Computed values

Crystal  Symmetry  Theory  Fractional change in magnetic moment per fractional change in volume  Bulk modulus (K) [GPa]
LaAgCu2F8  I-4  DFT-r2SCAN  -0.14  38.2